DFT results

| formula | space group | system | functional | remark | result |
|---|---|---|---|---|---|
| amorphous Si29Sn29In26Zn16 oxide | - | - | r²SCAN+rVV10 | a learned potential made the glass | material density 5.32 g/cm3 |
| SiGe(110) contacted by Rh2Ge | - | - | r²SCAN with HSE06 band edges | - | n-type Schottky barrier 0.734 eV; p-type Schottky barrier 0.300 eV |
| (100) inverse spinel In2MgO4 surface | P4_122 | outermost layer a half-occupied layer of O, subsurface a half-occupied layer of In, a half-occupied layer of O and MgIn3O4, from the bulk band edges | r2SCAN meta-GGA | - | surface electron affinity (EA) 4.95 eV |
| In2C3N6 | C2/m | -1.5% uniaxial strain along [100] | B3LYP | - | calculated minimum direct band gap 3.302 eV |
| GaMnPt2 | P4/mmm | - | r2SCAN meta-GGA | - | optical absorption per unit volume of a small spherical particle in water between 400 and 700 nm 14 μm²/μm³; optical absorption per unit volume of a small spherical particle in water between 700 and 1350 nm 4.8 μm²/μm³ |
| PdNbZr | P4/nmm | - | r2SCAN meta-GGA | - | elastic constant C11 208 GPa; elastic constant C12 108 GPa; elastic constant C13 110 GPa; elastic constant C33 238 GPa; elastic constant C44 37.7 GPa; elastic constant C66 78.9 GPa |
| PdRh4Ni | P4/mmm | - | r2SCAN meta-GGA | - | site-resolved magnetic moment (Ni) 0.96 Bohr magnetons; site-resolved magnetic moment (Pd) 0.27 Bohr magnetons |
| ZrCdF6 | R-3 | - | HSE06 hybrid DFT | - | calculated minimum direct band gap 8.663 eV |